{"compound": "distrontium cerium oxide (Sr2CeO4)", "space_group": "Pbam", "method": "r2SCAN", "molar heat capacity at constant volume at 50 K [J/(mol K)]": 28.7, "molar heat capacity at constant volume at 100 K [J/(mol K)]": 75.6, "molar heat capacity at constant volume at 200 K [J/(mol K)]": 129.5, "molar heat capacity at constant volume at 298 K [J/(mol K)]": 150.5, "molar heat capacity at constant volume at 600 K [J/(mol K)]": 168.0, "molar heat capacity at constant volume at 1000 K [J/(mol K)]": 172.2}
{"compound": "MgNiPdAl", "space_group": "F4̄3m", "method": "r2SCAN", "energy above the ground-state hull [meV atom⁻¹]": 111, "cohesive energy of the solid [eV per atom]": 4.10, "Fermi-level density of states [per eV per atom]": 0.45, "bare Sommerfeld coefficient [mJ/(mol K²)]": 4.28, "ρ_calc [g/cm3]": 6.53}
{"compound": "Na₂ZrTeO₆", "space_group": "P2₁/c", "system": "element: Zr", "method": "harmonic phonons in HSE06 (as a correction to r2SCAN's)", "HSE06 ratio of the top to the bottom of the first phonon gap (1 if gapless)": 1.2, "harmonic ZPVE at the HSE06 level [meV atom⁻¹]": 64.9, "vibrational contribution to the entropy at T = 298 K at the HSE06 level [J/(mol K)]": 200, "harmonic vibrational specific heat C_v at T = 298 K calculated with HSE06 [J/(mol K)]": 193, "Zr phonon band center from HSE06 [1/cm]": 236, "HSE06 mean force constant of Zr [N/m]": 368}
{"compound": "NiIn with 6 of 12 Ni atoms replaced by Cu and 5 of 12 In atoms by Zn", "method": "r2SCAN", "remark": "it fails the test of stability", "reaction volume change ΔV/V_0 (elements → compound) [%]": 0.221, "enthalpy of formation from the elements [eV/atom]": -0.110, "energy relative to the lowest-energy decomposition products [eV/atom]": 0.059}
{"compound": "TiPt₅P", "space_group": "P4/mmm", "system": "on the lattice of ScPt5P", "method": "PBEsol+DMFT", "electronic specific heat coefficient C_el/T [mJ/(mol K²)]": 11.326}
{"compound": "lanthanum(III) tungstate (La2W3O12)", "space_group": "C2/c", "method": "r2SCAN, quasi-harmonic to first order, at constant pressure, with the electrons' part, if any", "C_p(300 K) from r2SCAN [J/(mol K)]": 321}
{"compound": "FeIr4", "space_group": "C2/m", "system": "-2% biaxial strain in the (001) plane", "method": "PBEsol+DMFT", "electronic specific heat coefficient C_el/T [mJ/(mol K²)]": 20.810}
{"compound": "Hf₂CoN₂", "space_group": "I4/mmm", "method": "PBEsol+DMFT", "electronic specific heat coefficient C_el/T [mJ/(mol K²)]": 7.255}
{"compound": "CsGdZnTe₃", "space_group": "Cmcm", "method": "r2SCAN+rVV10", "molar heat capacity at constant volume at 50 K [J/(mol K)]": 85.8, "molar heat capacity at constant volume at 100 K [J/(mol K)]": 126.0, "molar heat capacity at constant volume at 200 K [J/(mol K)]": 142.8, "molar heat capacity at constant volume at 298 K [J/(mol K)]": 146.4, "molar heat capacity at constant volume at 600 K [J/(mol K)]": 148.8, "molar heat capacity at constant volume at 1000 K [J/(mol K)]": 149.4}
{"compound": "CaY₅Ru₄", "space_group": "P4/mmm", "method": "r2SCAN", "energy above the ground-state hull [meV atom⁻¹]": 28, "cohesive energy of the solid [eV per atom]": 5.05, "Fermi-level density of states [per eV per atom]": 0.56, "bare Sommerfeld coefficient [mJ/(mol K²)]": 13.1, "ρ_calc [g/cm3]": 6.43}
{"compound": "Co₃NiAl₂", "space_group": "Cm", "system": "-1.6% biaxial strain in the (100) plane", "method": "PBEsol+DMFT", "electronic specific heat coefficient C_el/T [mJ/(mol K²)]": 42.024}
{"compound": "Fe₃Pt₁₂Ga", "space_group": "P4/mmm", "method": "r2SCAN", "energy above the ground-state hull [meV atom⁻¹]": 4, "cohesive energy of the solid [eV per atom]": 5.65, "Fermi-level density of states [per eV per atom]": 0.68, "bare Sommerfeld coefficient [mJ/(mol K²)]": 25.6, "ρ_calc [g/cm3]": 18.17, "DFT+SOC formation energy [eV per atom]": -0.316}
{"compound": "RbAgPuSeS₂", "space_group": "P2₁/m", "method": "r2SCAN+rVV10", "energy above the ground-state hull [meV atom⁻¹]": 18, "cohesive energy of the solid [eV per atom]": 4.12, "Fermi-level density of states [per eV per atom]": 0.33, "bare Sommerfeld coefficient [mJ/(mol K²)]": 4.62, "ρ_calc [g/cm3]": 5.88, "DFT+SOC formation energy [eV per atom]": -1.372}
{"compound": "rock-salt yttrium(III) nitride (YN)", "method": "r2SCAN, quasi-harmonic to first order, at constant pressure, with the electrons' part, if any", "C_p(300 K) from r2SCAN [J/(mol K)]": 42.2, "lab value": "heat capacity = 39.3 J/(mol K) (298 K)"}
{"compound": "cadmium diarsenide (CdAs2)", "space_group": "I4₁22", "method": "r2SCAN+rVV10, harmonic", "r2SCAN first phonon gap ω_top/ω_bottom (no gap = 1)": 1.04, "zero-point energy (r2SCAN) [meV atom⁻¹]": 26.7, "r2SCAN phonon entropy S_ph(298 K) [J/(mol K)]": 117.3}
{"compound": "SrNiGe₃", "space_group": "I4mm", "method": "PBEsol+DMFT", "electronic specific heat coefficient C_el/T [mJ/(mol K²)]": 4.600}